DFT results

At the r²SCAN level, interstitial B in RuSi2 (Cmce) shows a change in cell volume induced by one extra boron atom of 8.6 Å3 and a net cell magnetic moment change ΔM for one added B atom of 0.00 Bohr magnetons.